First-principles data

rock-salt lanthanum nitride [Fm$\bar{3}$m, No. 225] | r²SCAN | unit cell volume (8 atoms) 149.4 Å³
monoclinic CoFe$_{3}$PdNi [Pm, No. 6] | PET-OMat-S (machine-learned potential) | unit cell volume 73.04 Å³ | number of formula units Z 1
monoclinic K$_{4}$P$_{3}$Cl$_{3}$ [Cm, No. 8] | PET-OMAD-S (machine-learned potential) (remark: doubtful: it relaxed to a cell whose proportions differ from the given one's by over 8%) | unit cell volume (Z = 2) 725.6 Å³
monoclinic BiSb$_{3}$Se$_{3}$Te$_{3}$ [Pm, No. 6] | PET-OMat-S+D3(BJ) (machine-learned potential) | unit cell volume 295.0 Å³ | number of formula units Z 1
tetragonal AlNbO$_{4}$ (aluminum niobate) [I$\bar{4}$m2, No. 119] | PBE | unit cell volume (Z = 2) 141.6 Å³ | volume per atom 11.80 Å³
trigonal PtCuAl [P3m1, No. 156] | EAM (force field) (remark: doubtful: it relaxed to a cell whose proportions differ from the given one's by over 8%) | unit cell volume (Z = 1) 41.97 Å³ | volume per atom 13.99 Å³
rhombohedral Ta$_{3}$Se$_{8}$ [R$\bar{3}$, No. 148] | MACE-MPA-0 (machine-learned potential) | unit cell volume (hexagonal axes, 33 atoms) 819.7 Å³ | volume per atom 24.84 Å³
Tl2O [P63mc] | rev-vdW-DF2 | unit cell volume 141.1 Å³ | number of atoms in the cell 6 | volume per atom 23.52 Å³
monoclinic Si$_{6}$P$_{2}$S$_{9}$ [C2, No. 5] | HSE06 | unit cell volume (34 atoms) 716.7 Å³
tetragonal Rh$_{2}$NiAgAl$_{12}$ [I4/mmm, No. 139] | PBEsol | unit cell volume 479.6 Å³ | number of formula units Z 2
monoclinic NaGeTaO$_{5}$ [C2/c, No. 15] | HSE06+D3 | unit cell volume 400.6 Å³ | number of formula units Z 4
tetragonal NaSr$_{2}$SbO [P4/mmm, No. 123] | PBEsol | unit cell volume 120.1 Å³ | number of formula units Z 1 | volume per atom 24.01 Å³
tetragonal Zr$_{4}$TaC$_{5}$ [I4/mmm, No. 139] | r²SCAN | unit cell volume 252.6 Å³ | number of formula units Z 2
triclinic TlHSeO$_{3}$ [P$\bar{1}$, No. 2] | r²SCAN | unit cell volume (12 atoms) 185.2 Å³
Sr2CuO2I [R-3m] | PBEsol | unit cell volume (hexagonal axes) 420.5 Å³ | number of formula units Z 3 | volume per atom 23.36 Å³
ScVO4 [Cmcm] | r²SCAN | unit cell volume (Z = 4) 312.2 Å³
SrAuAs [P-6m2] | TM | unit cell volume (Z = 1) 73.13 Å³
tetragonal MoFePt$_{2}$ [P4/mmm, No. 123] | LDA | unit cell volume 55.29 Å³ | number of formula units Z 1
BaCuAuO4 [C2/c] | HSE06 | unit cell volume (Z = 4) 398.2 Å³
Be4O(SO4)3 [P-43m] | PBE | unit cell volume (20 atoms) 344.8 Å³
orthorhombic W$_{3}$Ti$_{2}$ [Fmmm, No. 69] | PBE | unit cell volume (Z = 4) 329.0 Å³
tetragonal V$_{4}$CrTe$_{4}$ [I4/m, No. 87] | PBEsol | unit cell volume (Z = 2) 351.0 Å³ | volume per atom 19.50 Å³
tetragonal ordered Sc$_{0.5}$Al$_{0.5}$N [P4/mmm, No. 123] | PW91 | unit cell volume 40.53 Å³ | number of atoms in the cell 4
orthorhombic HfSi$_{2}$O$_{6}$ [C222, No. 21] | MACE-MPA-0 (machine-learned potential) | unit cell volume 307.6 Å³ | number of formula units Z 2 | volume per atom 17.09 Å³
cubic CrCo$_{2}$Ge [Fm$\bar{3}$m, No. 225] | r²SCAN | unit cell volume (16 atoms) 184.0 Å³
orthorhombic LiPdPaS$_{3}$ [Cmcm, No. 63] | r2SCAN+rVV10 | unit cell volume (24 atoms) 483.4 Å³ | volume per atom 20.14 Å³
hexagonal UPtGa [P$\bar{6}$2m, No. 189] | SevenNet-l3i5 (machine-learned potential) | unit cell volume (Z = 3) 177.0 Å³
hexagonal magnesium diboride | LDA | unit cell volume (Z = 1) 27.53 Å³
orthorhombic InI (indium(I) iodide) [Pnma, No. 62] | HSE06+D3 | unit cell volume (Z = 4) 275.1 Å³ | volume per atom 34.39 Å³
Y3PtSn2 [Pnma] | r²SCAN | unit cell volume 633.4 Å³ | number of formula units Z 4 | volume per atom 26.39 Å³
monoclinic barium bismuthate [C2/m, No. 12] | PBEsol | unit cell volume (Z = 4) 327.7 Å³ | volume per atom 16.38 Å³
tetragonal Y$_{4}$Ti$_{4}$Si$_{3}$Ge [I4mm, No. 107] | HSE06 | unit cell volume (24 atoms) 493.0 Å³